Calculated properties

[r²SCAN] MnPd3Be (space group Pm-3m): net magnetization = 0.00 Bohr magnetons per atom